crystal	space group	method	conduction-band effective mass [mₑ]
BiAs<sub>7</sub>Se<sub>12</sub>	Pm	PBEsol	0.23